Computed values

CaGa2Se2Te2 (Cccm) was studied in r²SCAN, where its static dielectric constant equals 15. Within RPBE, the (100) tetragonal NdCoGe3 surface (I4mm) is found to have an adsorption energy of H by RPBE of -0.224 eV, an adsorption energy of CO by RPBE of -1.71 eV and an adsorption energy of H less that of CO by RPBE of 1.49 eV. Within r²SCAN, monoclinic MoGeAs (C2/m) is found to have a colour CIELAB (L*) of 74, a colour CIELAB (a*) of 0.00, a colour CIELAB (b*) of -2 and a colour CIELAB (C*) of 2. rhombohedral CdAl10O16 (R3m) (temperature: 300, mass of: Cd, mass: 65.4) was studied in Boltzmann equation in the hybrid HSE06, with Cd's mass set to 65.4, where its share of the lattice thermal conductivity that is tunnelling between modes at 300 K by the Boltzmann equation in HSE06, with one element's mass changed equals 10.41 %, its share of the heat-carrying phonons' scattering that is by four-phonon collisions at 300 K by the Boltzmann equation in HSE06, with one element's mass changed equals 4.4 %, its free path beyond which half of the heat is carried at 300 K by the Boltzmann equation in HSE06, with one element's mass changed equals 71.6 nm, its lattice thermal conductivity along a at 300 K by the Boltzmann equation in HSE06, with one element's mass changed equals 11.11 W/(m K), its lattice thermal conductivity along b at 300 K by the Boltzmann equation in HSE06, with one element's mass changed equals 11.11 W/(m K) and its lattice thermal conductivity along c at 300 K by the Boltzmann equation in HSE06, with one element's mass changed equals 13.24 W/(m K). Within r²SCAN+rVV10, amorphous silicon-boron-carbon-hydrogen (41 at.% Si, 23 at.% B, 25 at.% C and 11 at.% H, density 2.275 g/cm³) (remark: a learned potential made the glass) is found to have a mean Born charge (B) of 0.41 e, a mean Born charge (C) of -2.73 e, a mean Born charge (H) of -0.53 e and a mean Born charge (Si) of 1.61 e. Within r²SCAN, a randomly substituted solid solution of Nb3Si1.5Ga0.5 (P4/mbm) is found to have a mixing energy of -17.5 meV/atom, an interaction parameter of -0.234 eV per shared site, a density of 7.35 g/cm³ and a volume above Vegard's law of -0.1 %. tetragonal Pb2SeTe (P4/mmm) was studied in PET-OMat-S (machine-learned potential), where its volume equals 33 Å³/atom. Within r²SCAN, hexagonal BaLaPd8B2 (P6/mmm) is found to have an electrons per atom (filled shells, Pd 4d) of 9.3, a band centre from the Fermi level (filled shells, Pd 4d) of -3.22 eV, an electrons per atom (filled shells, B 2p) of 2.4 and a band centre from the Fermi level (filled shells, B 2p) of -4.55 eV. SrO(100) on TeO2(100) was studied in r²SCAN+rVV10, where its work of separation equals 0.920 J/m², its shortest distance across equals 1.92 Å and its interface dipole equals -1.42 eV. Within r²SCAN, hexagonal Hf2ZrZn6 (P6/mmm) is found to have a states at the Fermi level of 0.61 per eV per atom. cubic MoFe4Pt (F-43m) was studied in r²SCAN, where its mean Bader charge (Mo) equals 0.68 e, its mean Bader charge (Fe) equals 0.09 e and its mean Bader charge (Pt) equals -1.05 e. tetragonal SrZnO2 (P4/mmm) was studied in r²SCAN, where its bulk modulus equals 113 GPa. Within r²SCAN, BaCdPF (P4/nmm) is found to have an electrons per atom (filled shells, F 2p) of 5.7 and a band centre from the valence band top (filled shells, F 2p) of -5.40 eV. Within GGA-PBEsol, tetragonal BaSrGa2Al2 (P4mm) is found to have a phonon-limited resistivity at 300 K of 38 μΩ cm. hexagonal Ta5Al3C (P63/mcm) was studied in r²SCAN, intrinsic part, bands filled at 300 K, where its spin Hall conductivity in r2SCAN equals -1355 ħ/e S/cm and its spin Hall conductivity in r2SCAN with the spin along its own flow equals 406 ħ/e S/cm. monoclinic Ca2In7Sn2 (C2/m) was studied in r²SCAN, where its states at the Fermi level equals 0.42 per eV per atom. Within r²SCAN with HSE06 band edges, H_{i} in tetragonal SrZnAsF (P4/nmm) (in the growth limit that most favours this defect) is found to have a formation energy with Fermi level in mid gap of 1.94 eV. Within PBE0, rhombohedral In2Ga3P4Sb (R3m) is found to have a volume of 24 Å³/atom. The 193Ir Mössbauer effect in monoclinic Fe2Rh6Ir (C2/m) was studied in r²SCAN, where its isomer shift against Ir metal (Ir) equals 0.69 mm/s. cubic Ba7Bi8O24 (Pm-3m) was studied in r²SCAN, where its formation energy equals -1.9 eV/atom. Within r²SCAN with HSE06 band edges, a Pt3Sn contact to GaP(100) (remark: this method failed its lab check) is found to have an electron barrier of 1.31 eV and a hole barrier of 0.92 eV. amorphous Sb0.37Se0.32Ge0.31 was studied in r²SCAN+rVV10 (remark: a learned potential made the glass; its conductivities tend to be high), where its Cahill-Pohl minimum thermal conductivity at 300 K equals 0.34 W/(m K), its Cahill-Pohl minimum thermal conductivity at high temperature equals 0.35 W/(m K), its longitudinal speed of sound equals 2.78 km/s and its transverse speed of sound equals 1.54 km/s. TaS4 (C2/c) was studied in r²SCAN+rVV10, where its mean Bader charge (Ta) equals 1.83 e and its mean Bader charge (S) equals -0.46 e. Within HSE06, pyrochlore Sc2Ge2O7 (carriers: electrons) is found to have a least vertical distance from the electrons' band to the next, near its edge, in HSE06, up to 5 eV of 0.00 eV.